Calculations on famatinite-type Cu3AsSe4 with r2SCAN meta-GGA yield a heat capacity at constant pressure at 300 K of 195.2 J/(mol K), a specific heat at 300 K of 0.336 J/(g K) and an electrons part of heat capacity of 1.6 J/(mol K).
Calculations on Nb3Te (space group Pm-3n) with r2SCAN meta-GGA yield a heat capacity at constant pressure at 300 K of 97.2 J/(mol K), a specific heat at 300 K of 0.239 J/(g K) and an electrons part of heat capacity of 1.6 J/(mol K).
With r2SCAN meta-GGA, we obtain for LaFe2P2 (space group I4/mmm, tetragonal) a heat capacity at constant pressure at 300 K of 115.5 J/(mol K), a specific heat at 300 K of 0.370 J/(g K) and an electrons part of heat capacity of 1.5 J/(mol K).
With r2SCAN meta-GGA, we obtain for Heusler Co2MnSi (space group Fm-3m) a heat capacity at constant pressure at 300 K of 89.2 J/(mol K), a specific heat at 300 K of 0.444 J/(g K) and an electrons part of heat capacity of 0.8 J/(mol K).
Calculations on Fe2Al3Si (space group Fd-3m, cubic) with r2SCAN meta-GGA yield a heat capacity at constant pressure at 300 K of 134.4 J/(mol K), a specific heat at 300 K of 0.609 J/(g K) and an electrons part of heat capacity of 2.4 J/(mol K).
With r2SCAN meta-GGA, we obtain for ThCr2Si2-type LaIr2Si2 a heat capacity at constant pressure at 300 K of 115.0 J/(mol K), a specific heat at 300 K of 0.198 J/(g K) and an electrons part of heat capacity of 1.0 J/(mol K).
With r2SCAN meta-GGA, we obtain for rutile iridium oxide (IrO2) a heat capacity at constant pressure at 300 K of 53.1 J/(mol K), a specific heat at 300 K of 0.237 J/(g K) and an electrons part of heat capacity of 0.9 J/(mol K). In the lab, it shows a heat capacity of 57.3 J/(mol K) (298 K).
With r2SCAN meta-GGA, we obtain for Ti7NbN8 (space group Fm-3m, cubic) a heat capacity at constant pressure at 300 K of 310 J/(mol K), a specific heat at 300 K of 0.574 J/(g K) and an electrons part of heat capacity of 5 J/(mol K).
With r2SCAN meta-GGA, we obtain for Y5Ge3 (space group P63/mcm) a heat capacity at constant pressure at 300 K of 197.6 J/(mol K), a specific heat at 300 K of 0.298 J/(g K) and an electrons part of heat capacity of 3.2 J/(mol K).
With r2SCAN meta-GGA, we obtain for Sn3Ge (space group P-4m2, tetragonal) a heat capacity at constant pressure at 300 K of 96.4 J/(mol K) and a specific heat at 300 K of 0.225 J/(g K).
Calculations on isoferroplatinum (FePt3) with r2SCAN meta-GGA yield a heat capacity at constant pressure at 300 K of 100.4 J/(mol K), a specific heat at 300 K of 0.156 J/(g K) and an electrons part of heat capacity of 2.0 J/(mol K).
With r2SCAN meta-GGA, we obtain for Nb3B4 (space group Immm, orthorhombic) a heat capacity at constant pressure at 300 K of 124.6 J/(mol K), a specific heat at 300 K of 0.387 J/(g K) and an electrons part of heat capacity of 1.4 J/(mol K).
With r2SCAN meta-GGA, we obtain for ZrTi3N4 (space group Pm-3m, cubic) a heat capacity at constant pressure at 300 K of 160.0 J/(mol K), a specific heat at 300 K of 0.551 J/(g K) and an electrons part of heat capacity of 2.4 J/(mol K).
Calculations on NbNiGe (space group Pnma, orthorhombic) with r2SCAN meta-GGA yield a heat capacity at constant pressure at 300 K of 71.4 J/(mol K), a specific heat at 300 K of 0.319 J/(g K) and an electrons part of heat capacity of 1.2 J/(mol K).
With r2SCAN meta-GGA, we obtain for HfTi3N4 (space group Pm-3m, cubic) a heat capacity at constant pressure at 300 K of 159.2 J/(mol K), a specific heat at 300 K of 0.421 J/(g K) and an electrons part of heat capacity of 2.4 J/(mol K).
With r2SCAN meta-GGA, we obtain for hcp scandium (Sc) (space group P63/mmc, hexagonal) a heat capacity at constant pressure at 300 K of 24.5 J/(mol K), a specific heat at 300 K of 0.545 J/(g K) and an electrons part of heat capacity of 0.7 J/(mol K). In experiments on it, the heat capacity is 25.52 J/(mol K) (α, 298 K).
With r2SCAN meta-GGA, we obtain for SrPdSn3 (space group I4mm, tetragonal) a heat capacity at constant pressure at 300 K of 126.0 J/(mol K), a specific heat at 300 K of 0.229 J/(g K) and an electrons part of heat capacity of 1.0 J/(mol K).
With r2SCAN meta-GGA, we obtain for Sc4GeTe3 (space group Cmmm, orthorhombic) a heat capacity at constant pressure at 300 K of 196.8 J/(mol K), a specific heat at 300 K of 0.309 J/(g K) and an electrons part of heat capacity of 2.4 J/(mol K).
With r2SCAN meta-GGA, we obtain for Ni3Sn4 (space group C2/m, monoclinic) a heat capacity at constant pressure at 300 K of 173.6 J/(mol K), a specific heat at 300 K of 0.266 J/(g K) and an electrons part of heat capacity of 2.1 J/(mol K). In experiments on it, the heat capacity is 177 J/(mol K) (298 K).
With r2SCAN meta-GGA, we obtain for L12 titanium trialuminide (TiAl3) a heat capacity at constant pressure at 300 K of 90.4 J/(mol K), a specific heat at 300 K of 0.702 J/(g K) and an electrons part of heat capacity of 1.6 J/(mol K). Measurements on TiAl3 (I4/mmm) find a heat capacity of 98.38 J/(mol K) (298 K).
Calculations on Ir3Ge7 (space group Im-3m, cubic) with r2SCAN meta-GGA yield a heat capacity at constant pressure at 300 K of 240 J/(mol K), a specific heat at 300 K of 0.221 J/(g K) and an electrons part of heat capacity of 1 J/(mol K).
Calculations on delta1-molybdenum mononitride (MoN) with r2SCAN meta-GGA yield a heat capacity at constant pressure at 300 K of 42.0 J/(mol K), a specific heat at 300 K of 0.382 J/(g K) and an electrons part of heat capacity of 0.8 J/(mol K).
Calculations on CoRu (space group Pmma, orthorhombic) with r2SCAN meta-GGA yield a heat capacity at constant pressure at 300 K of 48.8 J/(mol K), a specific heat at 300 K of 0.305 J/(g K) and an electrons part of heat capacity of 1.4 J/(mol K).
Calculations on LaPt2B (space group P6222, hexagonal) with r2SCAN meta-GGA yield a heat capacity at constant pressure at 300 K of 91.2 J/(mol K), a specific heat at 300 K of 0.169 J/(g K) and an electrons part of heat capacity of 0.8 J/(mol K).
Calculations on LaIrIn5 (space group P4/mmm) with r2SCAN meta-GGA yield a heat capacity at constant pressure at 300 K of 175.0 J/(mol K), a specific heat at 300 K of 0.194 J/(g K) and an electrons part of heat capacity of 1.4 J/(mol K).
Calculations on rock-salt LaSb (space group Fm-3m) with r²SCAN+rVV10 yield a heat capacity at constant pressure at 300 K of 49.4 J/(mol K), a specific heat at 300 K of 0.190 J/(g K) and an electrons part of heat capacity of 0.2 J/(mol K).
With r2SCAN meta-GGA, we obtain for C54 titanium disilicide (TiSi2) a heat capacity at constant pressure at 300 K of 65.7 J/(mol K), a specific heat at 300 K of 0.631 J/(g K) and an electrons part of heat capacity of 0.6 J/(mol K). When TiSi2 (Fddd) is measured, the heat capacity is 65.49 J/(mol K) (298 K).
With r2SCAN meta-GGA, we obtain for Ti5Ge3 (space group P63/mcm, hexagonal) a heat capacity at constant pressure at 300 K of 187.2 J/(mol K), a specific heat at 300 K of 0.409 J/(g K) and an electrons part of heat capacity of 3.2 J/(mol K).
Calculations on Ta3W (space group Immm, orthorhombic) with r2SCAN meta-GGA yield a heat capacity at constant pressure at 300 K of 99.6 J/(mol K), a specific heat at 300 K of 0.137 J/(g K) and an electrons part of heat capacity of 2.4 J/(mol K).
With r2SCAN meta-GGA, we obtain for B2 rhodium aluminide (RhAl) a heat capacity at constant pressure at 300 K of 45.4 J/(mol K), a specific heat at 300 K of 0.350 J/(g K) and an electrons part of heat capacity of 0.4 J/(mol K).
Calculations on scandium monotelluride (ScTe) (space group P63/mmc, hexagonal) with r2SCAN meta-GGA yield a heat capacity at constant pressure at 300 K of 49.8 J/(mol K), a specific heat at 300 K of 0.289 J/(g K) and an electrons part of heat capacity of 0.8 J/(mol K).
Calculations on Fe5B3 (space group I4/mcm) with r2SCAN meta-GGA yield a heat capacity at constant pressure at 300 K of 160.8 J/(mol K), a specific heat at 300 K of 0.516 J/(g K) and an electrons part of heat capacity of 2.4 J/(mol K).